Computed values

crystal	space group	system	functional	remark	result
Cd1 In1 Sb1 Te1	R3m	calculated at 300 K	r2SCAN+rVV10	-	phononic part of the thermal conductivity 5.3 W m⁻¹ K⁻¹; isotopically pure κph 5.4 W m⁻¹ K⁻¹; lattice thermal conductivity including grain-boundary scattering (100 nm grains) 2.7 W m⁻¹ K⁻¹; thermal diffusivity due to phonons 4.6 mm²/s; heat capacity at constant volume (Cv) 1.16 MJ/(m³ K); specific-heat-weighted anharmonic phonon linewidth in percent of frequency 1.9
Bi2 Mn1 O8 Ru1	Cmmm	calculated at 600 K	r2SCAN+U	metallic, and in good metals electrons carry most of the heat; the lattice part leaves out scattering by electrons, so may be too high	phononic part of the thermal conductivity 3.9 W m⁻¹ K⁻¹; isotopically pure κph 4.0 W m⁻¹ K⁻¹; lattice thermal conductivity including grain-boundary scattering (100 nm grains) 3.2 W m⁻¹ K⁻¹; thermal diffusivity due to phonons 1.3 mm²/s; heat capacity at constant volume (Cv) 3.14 MJ/(m³ K); specific-heat-weighted anharmonic phonon linewidth in percent of frequency 5.8
Na2 Ni1 O2	Cmc2_1	calculated at 300 K	r2SCAN+U	-	κL,a 22 W m⁻¹ K⁻¹; lattice thermal conductivity along [010] 4.4 W m⁻¹ K⁻¹; κL along c 3.5 W m⁻¹ K⁻¹
CuCr3O8	C2/m	at 600 K	r2SCAN+U	-	phononic part of the thermal conductivity 2.0 W m⁻¹ K⁻¹; isotopically pure κph 2.0 W m⁻¹ K⁻¹; lattice thermal conductivity including grain-boundary scattering (100 nm grains) 1.9 W m⁻¹ K⁻¹; thermal diffusivity due to phonons 0.63 mm²/s; heat capacity at constant volume (Cv) 3.20 MJ/(m³ K); specific-heat-weighted anharmonic phonon linewidth in percent of frequency 6.0
Cu2 Mg1 S8 Sn3	R-3m	calculated at 300 K	r²SCAN	-	phononic part of the thermal conductivity 1.9 W m⁻¹ K⁻¹; isotopically pure κph 1.9 W m⁻¹ K⁻¹; lattice thermal conductivity including grain-boundary scattering (100 nm grains) 1.1 W m⁻¹ K⁻¹; thermal diffusivity due to phonons 1.0 mm²/s; heat capacity at constant volume (Cv) 1.85 MJ/(m³ K); specific-heat-weighted anharmonic phonon linewidth in percent of frequency 6.1
Cu2HfTe3	C2/m	at 600 K	r²SCAN	-	phononic part of the thermal conductivity 1.2 W m⁻¹ K⁻¹; isotopically pure κph 1.2 W m⁻¹ K⁻¹; lattice thermal conductivity including grain-boundary scattering (100 nm grains) 0.88 W m⁻¹ K⁻¹; thermal diffusivity due to phonons 0.72 mm²/s; heat capacity at constant volume (Cv) 1.64 MJ/(m³ K); specific-heat-weighted anharmonic phonon linewidth in percent of frequency 5.7
B8 La2 O15	P2/c	calculated at 600 K	r²SCAN	-	phononic part of the thermal conductivity 3.9 W m⁻¹ K⁻¹; isotopically pure κph 3.9 W m⁻¹ K⁻¹; lattice thermal conductivity including grain-boundary scattering (100 nm grains) 3.5 W m⁻¹ K⁻¹; thermal diffusivity due to phonons 1.0 mm²/s; heat capacity at constant volume (Cv) 3.84 MJ/(m³ K); specific-heat-weighted anharmonic phonon linewidth in percent of frequency 2.3
Cu2InGaTe4	I-42m	at 600 K	r2SCAN+rVV10	-	κL,a 4.4 W m⁻¹ K⁻¹; lattice thermal conductivity along [010] 4.4 W m⁻¹ K⁻¹; κL along c 3.5 W m⁻¹ K⁻¹
juangodoyite Na2Cu(CO3)2	-	calculated at 300 K	r²SCAN	-	κL,a 1.2 W m⁻¹ K⁻¹; lattice thermal conductivity along [010] 1.9 W m⁻¹ K⁻¹
K3FeO3	C2/m	at 300 K	r2SCAN+U	-	κL,a 1.6 W m⁻¹ K⁻¹; lattice thermal conductivity along [010] 1.1 W m⁻¹ K⁻¹; κL along c 1.2 W m⁻¹ K⁻¹
Ga1 In1 Ir1 O6	P-31c	calculated at 600 K	r²SCAN	-	phononic part of the thermal conductivity 4.7 W m⁻¹ K⁻¹; isotopically pure κph 4.7 W m⁻¹ K⁻¹; lattice thermal conductivity including grain-boundary scattering (100 nm grains) 3.4 W m⁻¹ K⁻¹; thermal diffusivity due to phonons 1.4 mm²/s; heat capacity at constant volume (Cv) 3.37 MJ/(m³ K); specific-heat-weighted anharmonic phonon linewidth in percent of frequency 3.1
Lu1 O4 Y1	Cm	calculated at 600 K	r²SCAN	-	phononic part of the thermal conductivity 7.2 W m⁻¹ K⁻¹; isotopically pure κph 7.2 W m⁻¹ K⁻¹; lattice thermal conductivity including grain-boundary scattering (100 nm grains) 5.2 W m⁻¹ K⁻¹; thermal diffusivity due to phonons 2.3 mm²/s; heat capacity at constant volume (Cv) 3.09 MJ/(m³ K); specific-heat-weighted anharmonic phonon linewidth in percent of frequency 3.0
ZnCo2O4	Fd-3m	at 300 K	r2SCAN+U	-	phononic part of the thermal conductivity 62 W m⁻¹ K⁻¹; isotopically pure κph 65 W m⁻¹ K⁻¹; lattice thermal conductivity including grain-boundary scattering (100 nm grains) 23 W m⁻¹ K⁻¹; thermal diffusivity due to phonons 21 mm²/s; heat capacity at constant volume (Cv) 3.02 MJ/(m³ K); specific-heat-weighted anharmonic phonon linewidth in percent of frequency 0.31
Cu2CdSnTe2S2	Fmm2	at 300 K	r2SCAN+rVV10	-	phononic part of the thermal conductivity 3.5 W m⁻¹ K⁻¹; isotopically pure κph 3.5 W m⁻¹ K⁻¹; lattice thermal conductivity including grain-boundary scattering (100 nm grains) 1.9 W m⁻¹ K⁻¹; thermal diffusivity due to phonons 2.2 mm²/s; heat capacity at constant volume (Cv) 1.57 MJ/(m³ K); specific-heat-weighted anharmonic phonon linewidth in percent of frequency 2.7
barium tetragermanate (BaGe4O9)	P321	calculated at 600 K	r²SCAN	-	κL,a 1.4 W m⁻¹ K⁻¹; lattice thermal conductivity along [010] 1.4 W m⁻¹ K⁻¹; κL along c 3.5 W m⁻¹ K⁻¹
ordered Ba0.5Ca0.5Te2	P4/nbm	calculated at 300 K	r2SCAN+rVV10	-	κL,a 1.5 W m⁻¹ K⁻¹; lattice thermal conductivity along [010] 1.5 W m⁻¹ K⁻¹; κL along c 1.2 W m⁻¹ K⁻¹
manganese silicon nitride (MnSiN2)	Pna2_1	calculated at 300 K	r²SCAN	-	phononic part of the thermal conductivity 43 W m⁻¹ K⁻¹; isotopically pure κph 43 W m⁻¹ K⁻¹; lattice thermal conductivity including grain-boundary scattering (100 nm grains) 11 W m⁻¹ K⁻¹; thermal diffusivity due to phonons 17 mm²/s; heat capacity at constant volume (Cv) 2.50 MJ/(m³ K); specific-heat-weighted anharmonic phonon linewidth in percent of frequency 0.64
Ag1 S7 Si1 Sm3	P6_3	calculated at 600 K	r²SCAN	-	phononic part of the thermal conductivity 1.2 W m⁻¹ K⁻¹; isotopically pure κph 1.2 W m⁻¹ K⁻¹; lattice thermal conductivity including grain-boundary scattering (100 nm grains) 1.0 W m⁻¹ K⁻¹; thermal diffusivity due to phonons 0.62 mm²/s; heat capacity at constant volume (Cv) 1.87 MJ/(m³ K); specific-heat-weighted anharmonic phonon linewidth in percent of frequency 4.7
Ag2 Ge1 Mg1 Se4	I-4	calculated at 300 K	r2SCAN+rVV10	-	κL,a 0.43 W m⁻¹ K⁻¹; lattice thermal conductivity along [010] 0.43 W m⁻¹ K⁻¹; κL along c 0.39 W m⁻¹ K⁻¹
Sr4NF5	Immm	at 300 K	r²SCAN	-	phononic part of the thermal conductivity 3.3 W m⁻¹ K⁻¹; isotopically pure κph 3.3 W m⁻¹ K⁻¹; lattice thermal conductivity including grain-boundary scattering (100 nm grains) 2.5 W m⁻¹ K⁻¹; thermal diffusivity due to phonons 1.6 mm²/s; heat capacity at constant volume (Cv) 2.06 MJ/(m³ K); specific-heat-weighted anharmonic phonon linewidth in percent of frequency 3.2
B1 Mg2 N3 Zn1	P6_3/mmc	calculated at 300 K	r²SCAN	-	κL,a 39 W m⁻¹ K⁻¹; lattice thermal conductivity along [010] 39 W m⁻¹ K⁻¹; κL along c 17 W m⁻¹ K⁻¹
Cd4OS3	Pmn21	at 300 K	r²SCAN	-	phononic part of the thermal conductivity 5.3 W m⁻¹ K⁻¹; isotopically pure κph 5.4 W m⁻¹ K⁻¹; lattice thermal conductivity including grain-boundary scattering (100 nm grains) 2.9 W m⁻¹ K⁻¹; thermal diffusivity due to phonons 3.2 mm²/s; heat capacity at constant volume (Cv) 1.66 MJ/(m³ K); specific-heat-weighted anharmonic phonon linewidth in percent of frequency 1.1
Ac2 H4 S2 Sr1	I4/mmm	calculated at 600 K	r²SCAN	-	phononic part of the thermal conductivity 3.4 W m⁻¹ K⁻¹; isotopically pure κph 3.4 W m⁻¹ K⁻¹; lattice thermal conductivity including grain-boundary scattering (100 nm grains) 2.5 W m⁻¹ K⁻¹; thermal diffusivity due to phonons 1.8 mm²/s; heat capacity at constant volume (Cv) 1.89 MJ/(m³ K); specific-heat-weighted anharmonic phonon linewidth in percent of frequency 7.2
CeHo3S6	P21/m	at 300 K	r²SCAN	-	phononic part of the thermal conductivity 3.4 W m⁻¹ K⁻¹; isotopically pure κph 3.4 W m⁻¹ K⁻¹; lattice thermal conductivity including grain-boundary scattering (100 nm grains) 2.3 W m⁻¹ K⁻¹; thermal diffusivity due to phonons 2.1 mm²/s; heat capacity at constant volume (Cv) 1.64 MJ/(m³ K); specific-heat-weighted anharmonic phonon linewidth in percent of frequency 1.7